{"compound": "Ba2CaO6Pu", "space_group": "C2/m", "method": "r2SCAN+U", "unit-cell volume (20 atoms) [Å³]": 322.0}
{"compound": "xenotime YPO4", "space_group": "I41/amd", "method": "DFT-PBEsol", "unit cell volume (Z = 4) [Å³]": 285.0, "volume per atom [Å³]": 11.87}
{"compound": "IrCo3GeSi3", "space_group": "R3", "method": "DFT-r2SCAN", "unit cell volume (hexagonal axes) [Å³]": 279.8, "number of formula units Z": 3}
{"compound": "NbO5PdSb", "space_group": "Pm", "method": "r2SCAN+rVV10", "unit cell volume (8 atoms) [Å³]": 116.5}
{"compound": "CdGeRb2Te4", "space_group": "I-42m", "method": "DFT-r2SCAN", "volume of the unit cell (16 atoms) [Å³]": 580.6}
{"compound": "Au2Pd5Y", "space_group": "Pbam", "method": "DFT-r2SCAN", "cell volume (Z = 2) [Å³]": 267.0}
{"compound": "NaInO2", "space_group": "I-42d", "method": "optB88-vdW", "volume of the unit cell [Å³]": 254.3, "number of atoms in the cell": 16}
{"compound": "Ge3SSe5", "space_group": "P31m", "method": "r2SCAN+rVV10", "unit cell volume (9 atoms) [Å³]": 202.5, "volume per atom [Å³]": 22.50}
{"compound": "AlC6Ta5", "space_group": "C2/m", "method": "DFT-r2SCAN", "volume of the conventional unit cell [Å³]": 260.6, "number of formula units Z": 2}
{"compound": "half-Heusler GeInLi", "method": "DFT-r2SCAN", "unit cell volume [Å³]": 252.3, "number of formula units Z": 4}
{"compound": "TlSbF6", "space_group": "C2/m", "method": "DFT-PBEsol", "volume of the conventional unit cell (16 atoms) [Å³]": 311.1, "volume per atom [Å³]": 19.44}
{"compound": "C2Mn3PtV2", "space_group": "Cm", "method": "MACE-MPA-0 (machine-learned potential)", "unit cell volume [Å³]": 172.2, "number of formula units Z": 2}
{"compound": "AuCrTe2", "space_group": "P-3m1", "method": "DFT-PBEsol", "conventional cell volume [Å³]": 90.79, "number of atoms in the cell": 4}
{"compound": "Cu2KSe2", "space_group": "I4/mmm", "method": "r2SCAN+rVV10", "volume of the conventional unit cell [Å³]": 208.8, "number of formula units Z": 2}
{"compound": "1T-CrTe2", "space_group": "P-3m1", "method": "r2SCANh", "conventional cell volume (3 atoms) [Å³]": 80.64}
{"compound": "O6PbRh2Ti", "space_group": "C2/m", "method": "DFT-r2SCAN", "unit cell volume [Å³]": 277.6, "number of atoms in the cell": 20}
{"compound": "H2O4PRb", "space_group": "P2_1/m", "method": "DFT-PBE", "unit cell volume [Å³]": 226.1, "number of formula units Z": 2}
{"compound": "GeK4P4S12", "space_group": "C2/c", "method": "vdW-DF3-opt2", "cell volume V (Z = 4) [Å³]": 2091, "volume per atom [Å³]": 24.89}
{"compound": "Hf3O11Ta2", "space_group": "P2_1/c", "method": "DFT-HSE06", "conventional cell volume (Z = 4) [Å³]": 751.4}
{"compound": "Cl3FInK", "space_group": "P-6", "method": "DFT-r2SCAN", "volume of the conventional unit cell [Å³]": 183.3, "number of formula units Z": 1, "volume per atom [Å³]": 30.55}
{"compound": "Er2PdSn6", "space_group": "Cmmm", "method": "DFT-r2SCAN", "unit cell volume (18 atoms) [Å³]": 442.6, "volume per atom [Å³]": 24.59}
{"compound": "CoIrGeSi", "space_group": "Pmn21", "method": "DFT-r2SCAN", "cell volume V [Å³]": 108.8, "number of formula units Z": 2}
{"compound": "SnSi5", "space_group": "P3m1", "method": "DFT-r2SCAN", "unit cell volume [Å³]": 134.3, "number of atoms in the cell": 6}
{"compound": "CGaTa3", "space_group": "Cmcm", "method": "DFT-r2SCAN", "unit cell volume (20 atoms) [Å³]": 291.6, "volume per atom [Å³]": 14.58}